Simulation summary

According to r2SCAN, ZnNi₂Co [Pmmm, No. 47] has a bulk resistivity times mean free path along the axis where the product is largest of 10.7 ×10⁻¹⁶ Ω m² and a degree of transport spin polarisation of 55 %.
According to r2SCAN, TiAl [I41/amd] has a R at λ = 450 nm of 51 %, a R at λ = 550 nm of 55 %, a R at λ = 633 nm of 55 % and a R at λ = 650 nm of 55 %.
At the r2SCAN level, Rh₂NiCaC [P4/mmm, No. 123] shows a bulk resistivity times mean free path along the axis where the product is largest of 60.8 ×10⁻¹⁶ Ω m².
At the r2SCAN level, Rh₂CoLa₈ [C2/m, No. 12] shows a shear elastic modulus of 12.1 GPa, a Young's modulus of 31.4 GPa, a Poisson's ratio σ of 0.30, a ρ_calc of 6.59 g cm⁻³, an inverse volume compressibility of 24.9 GPa and a universal elastic anisotropy index of 1.2.
At the r2SCAN level, WPd6Al [P4/mmm] shows an interband contribution to ε2 at 3 eV of 18 and an interband contribution to ε2 at 5 eV of 6.6.
According to r2SCAN, InTi on amorphous ZrO2 (remark: a learned potential made the glass) has a Φm,vac (separated metal slab) of 3.55 eV and a rigid work of separation of 2.16 J/m^2.
At the HSE06 with spin–orbit coupling level, p-type transport in antiperovskite Li₃OBr [Pm-3m, No. 221] shows a Seebeck coefficient at 900 K and a carrier concentration of 1e+18 cm⁻³ of 856 μV K⁻¹, a Seebeck coefficient at 900 K and a carrier concentration of 1e+19 cm⁻³ of 658 μV K⁻¹, a Seebeck coefficient at 900 K and a carrier concentration of 1e+20 cm⁻³ of 460 μV K⁻¹ and a Seebeck coefficient at 900 K and a carrier concentration of 1e+21 cm⁻³ of 269 μV K⁻¹.
At the r2SCAN level, Heusler Ru2TaAl [Fm-3m] shows an interband absorption onset energy of 0.51 eV, a solar absorptance of an opaque sample of 49 %, a fraction of daylight transmitted by a 10-nm-thick film of 17 % and a mean imaginary part of the interband dielectric function from 800 to 2500 nm of 8.8.
According to r2SCAN, SnZr₆N [R-3, No. 148] has a number of electrons in occupied 4d states per Zr atom of 3.0, a Zr 4d-band center vs. EF (occupied states) of -1.59 eV, a number of electrons in occupied 5s states per Sn atom of 1.3, a Sn 5s-band center vs. EF (occupied states) of -8.07 eV, a number of electrons in occupied 5p states per Sn atom of 3.1 and a Sn 5p-band center vs. EF (occupied states) of -2.76 eV.
At the r2SCAN+rVV10 level, PdS₂O₆F₂ [P-3, No. 147] shows an ab-plane hole mass of 2.0 mₑ.
According to r2SCAN with HSE06 band edges, Al on Zn's site in Mg6CdZnO8 [P4/mmm] (remark: further charges may be stable) has a (+/0) CTL above the VBM of 2.94 eV and a (+/0) CTL below the CBM of 0.02 eV.
According to HSE06, Mn5FeO12 [C2/m] has a maximum magnitude of the atomic-sphere moment μ(Mn) of 2.69 μ_B and a maximum magnitude of the atomic-sphere moment μ(Fe) of 1.95 μ_B.
At the MS0 level, InSc₂YN₄ [P4mm, No. 99] (+2.25% biaxial strain in the (001) plane, other dimensions held) shows an E_strain of 12.98 meV per atom and a mean in-plane stress σ∥ (positive = tensile) of 8.606 GPa.
According to GFN1-xTB (tight binding), Al₃GaSbAs₃ [R3m, No. 160] (-2.4% uniaxial strain along [1-100]) (remark: without LO-TO splitting) has an ω_max(Γ) of 357 cm^-1.
According to r2SCAN, layered perovskite Ti₂Ca₃O₇ has an incompressibility of 156 GPa.
According to HSEsol, Ca3ZrSi2O9 [P21/c] has a calculated smallest valence-to-conduction band separation at the same k-point of 6.54 eV.
At the r2SCAN+rVV10 level, Sn₂GeTe₃ [P3m1, No. 156] shows a ρ_calc of 6.33 g cm⁻³, an energy above the lowest-energy combination of other phases of 20 meV per atom and a cohesive energy (E_coh) of 3.28 eV per atom.
According to r2SCAN, Ta₂ZnO₆ [Imm2, No. 44] has a maximum longitudinal piezoelectric coefficient e33* of 3.66 C m⁻², a largest longitudinal piezoelectric charge coefficient of 24.5 pC/N, a maximum piezoelectric strain constant in shear of 64.1 pC/N, a magnitude of the hydrostatic piezoelectric strain constant of 1.3 pC/N, a maximum longitudinal piezoelectric voltage coefficient g33* of 35.8 mV m/N and a maximum thickness-mode electromechanical coupling coefficient k_t² of 6.2 %.
At the MACE-MPA-0 (machine-learned potential) level, Fe₂Sr₂OSe₂F₂ [I4/mmm, No. 139] (at 12 GPa) shows a lowest optical phonon frequency at Γ (imaginary shown as negative) of 84.71 cm^-1.
At the GW (G0W0 from HSE06) level, VS₂H [R3m, No. 160] shows a calculated direct gap Eg,dir of 3.102 eV.
At the r2SCAN+D3(BJ) level, GaB₃N₄ [Imm2, No. 44] (at 2 GPa) shows a calculated electronic band gap of 1.67 eV.
At the PBEsol level, RhPt5 [P4/mmm] shows a lowest optical phonon frequency at Γ (imaginary shown as negative) of 53.66 cm^-1.
At the r2SCAN and r2SCAN+rVV10 level, defect chalcopyrite In₂HgTe₄ shows an ordinary refractive index of 3.127 and an index of refraction for c-polarized light of 3.096.
At the r2SCAN+U level, TiFeBiPbO₆ [Imm2, No. 44] shows an average spin moment ms per Fe site including the moments it induces of 5 μ_B.
At the r2SCAN with spin–orbit coupling level, p-type transport in ordered ZnSe₀.₅S₀.₅ [P-4m2, No. 115] shows a maximum PF/τ at room temperature with a Seebeck coefficient of at least 100 μV/K in magnitude of 8.6 ×10¹⁰ W/(m K² s).
According to r2SCAN, AlInO₃ [Pnma, No. 62] has a one-dimensional rms displacement of In atoms at 298 K of 0.062 angstrom, a one-dimensional rms displacement of Al atoms at 298 K of 0.058 angstrom and a one-dimensional rms displacement of O atoms at 298 K of 0.067 angstrom.
At the r2SCAN level, GaSrPO [P6₃mc, No. 186] shows a calculated electronic band gap of 2.38 eV.
At the r2SCAN with spin–orbit coupling level, ilmenite-type TiSnO3 [R-3] shows a relaxation-time-normalized electrical conductivity of the undoped crystal at 900 K of 0.0074 ×10¹⁸ per Ω m s.
According to r2SCAN with HSE06's shift, amorphous Nb₀.₅₁Ti₀.₄₉O₂.₂₅₅ (remark: a learned potential made the glass) has a calculated Tauc-plot optical bandgap of 4.083 eV and a refractive index n at λ = 633 nm of 2.304.
At the r2SCAN level, CuIrTiSc [F-43m, No. 216] shows a shortest Sc–Cu bond length of 2.73 angstrom, a shortest Sc–Ir bond length of 2.73 angstrom and a shortest Ti–Ir bond length of 2.73 angstrom.
At the r2SCAN level, a neutral O vacancy (site 4 of 4) in MgCd3Zn2O6 [R3] (24-atom cell, from the pure elements) shows an energy of formation of 2.83 eV.
At the HSE06 level, Al₂CaSe₄ [I422, No. 97] shows a calculated electronic band gap of 3.74 eV.